## Cu3Zn2Si [P63/mmc]
DFT-r2SCAN results
resistivity–mean free path product along the worst axis: 15.1 ×10⁻¹⁶ Ω m²